cerium monosilicide (Pnma)
functional: vdW-DF-cx
unit cell volume: 181.3 Å³
number of atoms in the cell: 8